| Compound | Space group | System | Theory | E$_{vac}$ − E$_F$ [eV] |
|---|---|---|---|---|
| Tb$_2$Al$_3$Si$_2$(11$\bar{2}$) surface | C2/m | Si termination above Tb$_2$Al$_3$ | r2SCAN | 3.82 |